DFT results

Compound, Space group, Method, Result, observed
LaRuGe, P4/nmm, DFT-r2SCAN, total e–ph coupling constant 0.57; percentage of the electron-phonon coupling constant λ from the three lowest branches 39 %; SC transition temperature (Tc) 1.7 K; Tc^aniso 1.9 K; Tc (McMillan) 1.9 K; critical temperature Tc estimated with the Allen–Dynes equation 1.9 K, -
ordered W0.25Mo0.75, R-3m, PBEsol + SOC, total e–ph coupling constant 0.38; percentage of the electron-phonon coupling constant λ from the three lowest branches 23 %; SC transition temperature (Tc) 0.27 K; Tc^aniso 0.37 K; Tc (McMillan) 0.30 K; critical temperature Tc estimated with the Allen–Dynes equation 0.30 K, -
MgPtZn2, I4/mmm, PBEsol + SOC, total e–ph coupling constant 0.27; percentage of the electron-phonon coupling constant λ from the three lowest branches 63 %; SC transition temperature (Tc) 0.00 K; Tc^aniso 0.00 K; renormalized Sommerfeld coefficient γ0(1 + λep) 2.7 mJ/(K² mol of formula units); density of states at the Fermi level for both spins 0.23 per eV per atom, -
FeNi3, C2/m, DFT-PBEsol, spin-resolved e-ph coupling parameter λ (minority spin) 0.52; λtr (minority spin) 0.55, -
Ba2Mg17, R-3m, DFT-r2SCAN, total e–ph coupling constant 0.36; percentage of the electron-phonon coupling constant λ from the three lowest branches 11 %; SC transition temperature (Tc) 0.11 K; Tc^aniso 0.15 K; Tc (McMillan) 0.14 K; critical temperature Tc estimated with the Allen–Dynes equation 0.14 K, -
CaNi2P2, I4/mmm, DFT-r2SCAN, total e–ph coupling constant 0.28; percentage of the electron-phonon coupling constant λ from the three lowest branches 40 %; SC transition temperature (Tc) 0.00 K; Tc^aniso 0.00 K; renormalized Sommerfeld coefficient γ0(1 + λep) 6.1 mJ/(K² mol of formula units); density of states at the Fermi level for both spins 0.40 per eV per atom, -
HfSn2, P6222, PBEsol + SOC, total e–ph coupling constant 0.34; percentage of the electron-phonon coupling constant λ from the three lowest branches 20 %; SC transition temperature (Tc) 0.00 K; Tc^aniso 0.00 K; renormalized Sommerfeld coefficient γ0(1 + λep) 3.9 mJ/(K² mol of formula units); density of states at the Fermi level for both spins 0.42 per eV per atom, -
Sc3PtGa5, P-62m, DFT-r2SCAN, total e–ph coupling constant 0.16; percentage of the electron-phonon coupling constant λ from the three lowest branches 15 %; SC transition temperature (Tc) 0.00 K; Tc^aniso 0.00 K; renormalized Sommerfeld coefficient γ0(1 + λep) 5.6 mJ/(K² mol of formula units); density of states at the Fermi level for both spins 0.23 per eV per atom, -
ThRhSn, P-62m, DFT-r2SCAN, total e–ph coupling constant 0.20; percentage of the electron-phonon coupling constant λ from the three lowest branches 32 %; SC transition temperature (Tc) 0.00 K; Tc^aniso 0.00 K; renormalized Sommerfeld coefficient γ0(1 + λep) 1.9 mJ/(K² mol of formula units); density of states at the Fermi level for both spins 0.23 per eV per atom, -
SrCaNi2In4, Amm2, DFT-r2SCAN, total e–ph coupling constant 0.29; percentage of the electron-phonon coupling constant λ from the three lowest branches 29 %; SC transition temperature (Tc) 0.00 K; Tc^aniso 0.00 K; renormalized Sommerfeld coefficient γ0(1 + λep) 11 mJ/(K² mol of formula units); density of states at the Fermi level for both spins 0.44 per eV per atom, -
Dy3Ni6Al2, Im-3m, DFT-r2SCAN, total e–ph coupling constant 0.33; percentage of the electron-phonon coupling constant λ from the three lowest branches 6 %; superconducting Tc without 4f moments 0.00 K; superconducting critical temperature Tc in anisotropic theory with 4f magnetism ignored 0.15 K; renormalized Sommerfeld coefficient γ0(1 + λep) 19 mJ/(K² mol of formula units); density of states at the Fermi level for both spins 0.54 per eV per atom, -
Ti3P-type Ta3Si, -, DFT-PBEsol, total e–ph coupling constant 0.35; percentage of the electron-phonon coupling constant λ from the three lowest branches 8 %; SC transition temperature (Tc) 0.00 K; Tc^aniso 0.11 K; renormalized Sommerfeld coefficient γ0(1 + λep) 7.1 mJ/(K² mol of formula units); density of states at the Fermi level for both spins 0.55 per eV per atom, "Ta3Si (A15, Pm-3n): superconducting temperature = 8.6 K (made by explosive compression)"
MAX-phase Ta2GaC, -, PBEsol + SOC, total e–ph coupling constant 0.41; percentage of the electron-phonon coupling constant λ from the three lowest branches 19 %; SC transition temperature (Tc) 0.46 K; Tc^aniso 0.50 K; Tc (McMillan) 0.52 K; critical temperature Tc estimated with the Allen–Dynes equation 0.53 K, -
Y2ZrN3, P-3m1, DFT-r2SCAN, total e–ph coupling constant 0.42; percentage of the electron-phonon coupling constant λ from the three lowest branches 12 %; SC transition temperature (Tc) 0.94 K; Tc^aniso 1.0 K; Tc (McMillan) 1.1 K; critical temperature Tc estimated with the Allen–Dynes equation 1.1 K, -
A15 Ta3Sn, -, DFT-r2SCAN, total e–ph coupling constant 2.05; percentage of the electron-phonon coupling constant λ from the three lowest branches 33 %; SC transition temperature (Tc) 20 K; Tc^aniso 20 K; Tc (McMillan) 17 K; critical temperature Tc estimated with the Allen–Dynes equation 20 K, superconducting temperature = 6.4 K (A15)
TaMoN, P4/nmm, PBEsol + SOC, total e–ph coupling constant 0.38; percentage of the electron-phonon coupling constant λ from the three lowest branches 36 %; SC transition temperature (Tc) 0.28 K; Tc^aniso 4.1 K; Tc (McMillan) 0.32 K; critical temperature Tc estimated with the Allen–Dynes equation 0.33 K, -
Hf3Se2, I4/mmm, PBEsol + SOC, total e–ph coupling constant 0.29; percentage of the electron-phonon coupling constant λ from the three lowest branches 54 %; SC transition temperature (Tc) 0.00 K; Tc^aniso 0.00 K; renormalized Sommerfeld coefficient γ0(1 + λep) 5.0 mJ/(K² mol of formula units); density of states at the Fermi level for both spins 0.33 per eV per atom, -
YNi3Ga2, P6/mmm, DFT-r2SCAN, total e–ph coupling constant 0.30; percentage of the electron-phonon coupling constant λ from the three lowest branches 14 %; SC transition temperature (Tc) 0.00 K; Tc^aniso 0.00 K; renormalized Sommerfeld coefficient γ0(1 + λep) 8.5 mJ/(K² mol of formula units); density of states at the Fermi level for both spins 0.46 per eV per atom, -
TbNiGe2, Cmcm, DFT-r2SCAN, "total e–ph coupling constant 0.46; percentage of the electron-phonon coupling constant λ from the three lowest branches 21 %; superconducting Tc without 4f moments 0.68 K; superconducting critical temperature Tc in anisotropic theory with 4f magnetism ignored 0.90 K; McMillan Tc neglecting 4f magnetic moments 0.78 K; Tc (Allen-Dynes, no 4f moments) 0.79 K", -
NbNiP2, Pnma, DFT-r2SCAN, total e–ph coupling constant 0.28; percentage of the electron-phonon coupling constant λ from the three lowest branches 12 %; SC transition temperature (Tc) 0.00 K; Tc^aniso 0.00 K; renormalized Sommerfeld coefficient γ0(1 + λep) 3.5 mJ/(K² mol of formula units); density of states at the Fermi level for both spins 0.29 per eV per atom, -
YRu2Si2, I4/mmm, DFT-r2SCAN, total e–ph coupling constant 0.29; percentage of the electron-phonon coupling constant λ from the three lowest branches 31 %; SC transition temperature (Tc) 0.00 K; Tc^aniso 0.00 K; renormalized Sommerfeld coefficient γ0(1 + λep) 6.2 mJ/(K² mol of formula units); density of states at the Fermi level for both spins 0.41 per eV per atom, -
MoSi2-type Zr2Pd, -, DFT-r2SCAN, total e–ph coupling constant 0.42; percentage of the electron-phonon coupling constant λ from the three lowest branches 56 %; SC transition temperature (Tc) 0.30 K; Tc^aniso 0.44 K; Tc (McMillan) 0.35 K; critical temperature Tc estimated with the Allen–Dynes equation 0.35 K, -
TiNiIrZn, I-4m2, PBEsol + SOC, total e–ph coupling constant 0.22; percentage of the electron-phonon coupling constant λ from the three lowest branches 42 %; SC transition temperature (Tc) 0.00 K; Tc^aniso 0.00 K; renormalized Sommerfeld coefficient γ0(1 + λep) 4.3 mJ/(K² mol of formula units); density of states at the Fermi level for both spins 0.38 per eV per atom, -
Ti3Al, P63/mmc, DFT-r2SCAN, total e–ph coupling constant 0.22; percentage of the electron-phonon coupling constant λ from the three lowest branches 21 %; SC transition temperature (Tc) 0.00 K; Tc^aniso 0.00 K; renormalized Sommerfeld coefficient γ0(1 + λep) 5.6 mJ/(K² mol of formula units); density of states at the Fermi level for both spins 0.48 per eV per atom, -